With r2SCAN, we obtain for EuCuOSe [P4/nmm] a field gradient Vzz (Cu) of 1.58 ×10²¹ V/m², a field gradient's asymmetry (Cu) of 0.00, a quadrupole coupling size (Cu) of 8.40 MHz, a highest NQR line (Cu) of 4.20 MHz, a field gradient Vzz (O) of -0.18 ×10²¹ V/m² and a field gradient's asymmetry (O) of 0.00.

With r²SCAN+rVV10, we obtain for Cl6K2PbSr [P21/c, monoclinic] a field gradient Vzz (K) of -1.12 ×10²¹ V/m², a field gradient's asymmetry (K) of 0.83, a quadrupole coupling size (K) of 1.63 MHz, a highest NQR line (K) of 0.901 MHz, a field gradient Vzz (Sr) of -0.77 ×10²¹ V/m² and a field gradient's asymmetry (Sr) of 0.69.